DFT results

Compound  Symmetry  Functional  Remark  Result
tetragonal MnCo<sub>3</sub>Al<sub>4</sub>  P4/mmm  HSEsol  -  total spin moment 3.44 μB/formula unit
orthorhombic V<sub>12</sub>CrGa<sub>3</sub>  Pmmm  DFT-r2SCAN  -  total spin moment 3.96 μB per formula unit
orthorhombic Co<sub>9</sub>CuPd<sub>2</sub>  Immm  GAM  another spin order may be lower  net magnetic moment 17.55 μB per formula unit
TiGeTe  P4/nmm  DFT-r2SCAN  -  total spin moment per formula unit 0.00 μB
orthorhombic LiCON  Pca2<sub>1</sub>  DFT-r2SCAN  -  total moment μ<sub>tot</sub> 0.00 μB per formula unit
hexagonal PrPt<sub>5</sub>  P6/mmm  DFT-r2SCAN  4f moments left out  total magnetic moment 0.00 μB/formula unit
monoclinic CaScH<sub>5</sub>  C2/c  DFT-r2SCAN  -  magnetic moment per formula unit 0.00 μB
tetragonal Y<sub>5</sub>SbTe<sub>4</sub>  I4/mmm  r2SCAN+rVV10  -  magnetic moment per formula unit 0.00 μB
Mn3Al2Ge  C2/m  DFT-r2SCAN  -  magnetic moment per formula unit 0.00 μB
B22P3S4  P-3m1  DFT-r2SCAN  -  magnetic moment 0.00 μB/formula unit
Li2CaNiS3  R3m  DFT-r2SCAN  the magnetic order is undecided  total magnetic moment 2.00 μB per formula unit
CoBe3  Immm  DFT-r2SCAN  -  net magnetic moment per f.u. 0.00 μB
tetragonal TlCdO<sub>2</sub>  P4/mmm  DFT-r2SCAN  -  net moment 0.00 μB/formula unit
Co2Pt2PbGe  P-6m2  DFT-r2SCAN  another spin order may be lower  net moment 3.63 μB/formula unit
monoclinic Li<sub>3</sub>CrV<sub>2</sub>O<sub>6</sub>  C2/m  r2SCAN+U  -  net magnetic moment 0.00 μB/formula unit
rhombohedral CoGa<sub>2</sub>Se<sub>3</sub>  R-3m  r2SCAN+rVV10  -  net moment 0.00 μB/formula unit